{"compound": "Cu2Ga2TeS3", "space_group": "C2", "system": "(20-1) surface", "method": "r²SCAN+rVV10", "surface semilocal electron affinity [eV]": 4.20, "surface semilocal ionisation energy [eV]": 5.20}
{"compound": "Cs2Zn3SnP4", "space_group": "Cm", "system": "(010) surface", "method": "r²SCAN+rVV10", "remark": "a learned potential puts a cut that couldn't be used 0.06 J/m² lower", "surface semilocal electron affinity [eV]": 2.85, "surface semilocal ionisation energy [eV]": 3.23}
{"compound": "ZnGaAsS(11-20) slab", "space_group": "R3m, #160", "method": "r²SCAN+rVV10", "surface semilocal electron affinity [eV]": 3.97, "surface semilocal ionisation energy [eV]": 5.34}
{"compound": "CsK2Ho(PO4)2(0001) slab", "space_group": "P-3m1, #164", "method": "r²SCAN+rVV10", "remark": "4f levels left out", "surface semilocal electron affinity [eV]": -0.17, "surface semilocal ionisation energy [eV]": 5.68}
{"compound": "LaY7O12(011) slab", "space_group": "C2/c, #15", "method": "r²SCAN+rVV10", "surface semilocal electron affinity [eV]": 1.46, "surface semilocal ionisation energy [eV]": 6.00}
{"compound": "Bi3B5O12(001) slab", "space_group": "Pnma, #62", "method": "r²SCAN+rVV10", "surface semilocal electron affinity [eV]": 4.34, "surface semilocal ionisation energy [eV]": 8.30}
{"compound": "MgCd2Te3", "space_group": "Cc", "system": "(010) surface", "method": "r²SCAN+rVV10", "surface semilocal electron affinity [eV]": 4.08, "surface semilocal ionisation energy [eV]": 5.79}
{"compound": "chalcopyrite copper gallium telluride(110) slab", "method": "r²SCAN+rVV10", "surface semilocal electron affinity [eV]": 3.78, "surface semilocal ionisation energy [eV]": 4.74}
{"compound": "Sr2O(CN2)", "space_group": "R-3m, #166", "system": "(10-14) slab", "method": "r²SCAN+rVV10", "surface semilocal electron affinity [eV]": 0.31, "surface semilocal ionisation energy [eV]": 4.31}
{"compound": "AlAs3O6(010) slab", "space_group": "Cc, #9", "method": "r²SCAN+rVV10", "surface semilocal electron affinity [eV]": 2.83, "surface semilocal ionisation energy [eV]": 7.02}
{"compound": "Nd3NS3(100) slab", "space_group": "Pnma, #62", "method": "r²SCAN+rVV10", "remark": "4f levels left out", "surface semilocal electron affinity [eV]": 3.54, "surface semilocal ionisation energy [eV]": 4.93}